First-principles data

## LuScNb₂O₈ (space group I-4m2)
HSE06 hybrid DFT results
computed energy band gap: 5.30 eV

## ruarsite (RuAsS) (space group P21/c), (010) surface, ending in AsS over 2 Ru, from the bulk band edges
r2SCAN meta-GGA results
surface ionization potential (IP): 5.43 eV

## TiGeO4 (space group P2/c)
HSE06 hybrid DFT results
computed direct band gap: 4.25 eV

## SrAl₂SiO₃N₂ (space group P2₁2₁2₁)
r2SCAN meta-GGA results
bulk elastic modulus: 131 GPa

## Fe₃Co₄Ge (space group P4/mmm), at p = 8 GPa
GGA-PBEsol results
DOS near E_F (about ±0.2 eV): 0.790 states/eV per atom
DOS spin polarization near E_F: -52.83 %
largest single-site spin moment (m_max): 2.755 μ_B

## Sr₂YbRuO₆ (space group P2₁/c)
r2SCAN meta-GGA results
absolute local spin moment on Yb including SOC: 0.85 μ_B
absolute local spin moment on Ru including SOC: 1.56 μ_B

## Mg₇In₁₂Sn (space group R-3)
r2SCAN meta-GGA results
bare plasma frequency ω_pl: 5.51 eV
rms electron group velocity at E_F: 8.25 ×10⁵ m/s
product of resistivity and mean free path: 14.2 ×10⁻¹⁶ Ω m²
min. plasma freq.: 5.02 eV
highest plasma frequency ω_p in any direction: 5.73 eV
best-axis ρλ: 13.4 ×10⁻¹⁶ Ω m²

## K₃Na₂InBr₆ (space group C2/m)
r²SCAN+rVV10 results
density of states effective mass for electrons: 1.1 m₀
effective DOS N_c (T = 300 K): 2.7e+19 cm⁻³
energy separation between the two lowest conduction bands: 0.56 eV
hole effective mass m_h*: 4.4 m₀
density-of-states mass m_d* for holes: 6.8 m₀
effective valence band density of states (300 K): 4.5e+20 cm⁻³

## Ag₃TaTe₄ (space group P-43m), temperature: 600, bands: hse06, carriers: electrons, doping: 19
perturbation theory (r²SCAN) results
high-frequency dielectric constant used as input to AMSET: 6.7

## Ti₄Cr₂C₃P₃ (space group C2/c)
r2SCAN meta-GGA results
(ρλ)_max (worst transport axis): 49.6 ×10⁻¹⁶ Ω m²

## LaYPd₄In₂ (space group P-6m2)
r2SCAN meta-GGA results
imaginary dielectric function ε_2 (interband only) at 0.5 eV: 78
imaginary dielectric function ε_2 (interband only) at 0.75 eV: 28
imaginary dielectric function ε_2 (interband only) at 1 eV: 21
imaginary dielectric function ε_2 (interband only) at 1.25 eV: 14
imaginary dielectric function ε_2 (interband only) at 1.5 eV: 14
imaginary dielectric function ε_2 (interband only) at 2 eV: 5.6

## GaBP₂ (space group P3m1), +3% isotropic strain within the (0001) plane
r2SCAN meta-GGA results
min. optical phonon freq. at Γ (imag. as negative): 75.42 1/cm

## SrClI (space group P4/nmm)
r2SCAN meta-GGA results
min. optical phonon freq. at Γ (imag. as negative): 55.37 1/cm
average electronic part of the relative permittivity: 3.645
mean long-wavelength refractive index: 1.909
Δn (n_e − n_o): -0.010

## BaLi4Y4 (space group I4/mmm)
HSE06 hybrid DFT results
DOS near E_F (about ±0.2 eV): 0.789 states/eV per atom

## Mg₆Ag₂Zn (space group P-3m1)
r2SCAN meta-GGA results
reflectivity for light of wavelength 450 nm: 82 %
reflectivity for light of wavelength 550 nm: 84 %
reflectivity for light of wavelength 633 nm: 83 %
reflectivity for light of wavelength 650 nm: 82 %

## BiMn₂O₅ (space group Pbam)
HSE06 hybrid DFT results
computed energy band gap: 2.91 eV
experiment: band gap 1.2 eV (approximate value)

## VMn₄Co₁₀Ga₅ (space group R-3m)
r2SCAN meta-GGA results
V 3d PDOS at E_F (states/eV/V atom): 0.59
Mn 3d PDOS at E_F (states/eV/Mn atom): 0.46
Co 3d PDOS at E_F (states/eV/Co atom): 0.56
Ga 4s PDOS at E_F (states/eV/Ga atom): 0.024
Ga 4p PDOS at E_F (states/eV/Ga atom): 0.17

## CsTmS₂ (space group R-3m), cesium-on-thulium antisite defect
DD-RSH-CAM results
remark: further charges may be stable; 4f levels left out
(-2/-1) CTL above the VBM: 1.22 eV
(-2/-1) CTL below the CBM: 2.46 eV

## 1T-lithium vanadium disulfide
r2SCAN meta-GGA results
spectral position of the reflectivity minimum: 740 nm
dip reflectivity R_dip: 22 %

## amorphous B46N46H8 at 2.975 g/cm³
r²SCAN+rVV10 results
remark: a learned potential made the glass; the glass is under strong stress
P: 11.1 GPa

## In3AlAs2Sb2 (space group Pmm2)
GAM results
min. optical phonon freq. at Γ (imag. as negative): 41.48 1/cm

## LaRh3B2 (space group P6/mmm), spin-orbit: if heavy
r2SCAN meta-GGA results
α²F-weighted log-average phonon energy from r2SCAN, including any correction for SOC: 14.7 meV
clean-limit London penetration depth (r2SCAN, with any spin-orbit correction): 52 nm
coherence length ξ of the defect-free superconductor from r2SCAN, with any correction for spin-orbit interaction: 63 nm
superconducting gap variation across the Fermi surface (r2SCAN, SOC-corrected where applicable): 74 %
λ × mean-squared phonon energy from r2SCAN (SOC correction included, if any): 530 meV²

## Pd₈AlBi₂ (space group C2/m)
r2SCAN meta-GGA results
V_zz at the Al nucleus: -1.34 ×10²¹ V/m²
asymmetry parameter of the electric field gradient at Al: 0.42
magnitude of the Al quadrupole coupling constant: 4.74 MHz
highest zero-field quadrupole resonance frequency of the Al nuclei: 1.38 MHz
V_zz at the Bi nucleus: -14.8 ×10²¹ V/m²
asymmetry parameter of the electric field gradient at Bi: 0.42

## BaZr(AsO₄)₂ (space group C2/m)
r2SCAN meta-GGA results
r2SCAN gap without SOC: 4.51 eV

## AlAu₂Cu₉ (space group P-3m1)
GGA-PBEsol results
min. optical phonon freq. at Γ (imag. as negative): 65.70 1/cm

## Rb₂Cu₂PuS₄ (space group C2/m)
r2SCAN meta-GGA results
electron band mass: 17.00 m₀

## Sr6CaZr(BO3)6 (space group R-3), neutral O vacancy, site 18f at 0.04 0.87 0.15, O-rich
r2SCAN meta-GGA results
formation energy: 6.53 eV

## PtSO4 (space group P42/m)
r2SCAN meta-GGA results
lattice vibrational free energy at 50 K: 94 meV atom⁻¹
lattice vibrational free energy at 100 K: 92 meV atom⁻¹
lattice vibrational free energy at 200 K: 83 meV atom⁻¹
lattice vibrational free energy at 298 K: 69 meV atom⁻¹
lattice vibrational free energy at 600 K: -6 meV atom⁻¹
lattice vibrational free energy at 1000 K: -157 meV atom⁻¹

## FePd₄ (space group I4/m), (231) face
r2SCAN meta-GGA results
workfunction: 4.71 eV

## Zn₃CoN (space group P4/mmm)
r2SCAN meta-GGA results
computed energy band gap: 0.00 eV

## magnesium orthogermanate (Mg₂GeO₄) (space group I-42d)
GGA-PBEsol results
remark: doubtful
average of the 4 shortest interatomic distances from the Ge site: 1.767 Å

## GdRuO₄ (space group Pc), (10-1) face
r2SCAN meta-GGA results
remark: may be polar
surface energy: 1.20 J m-2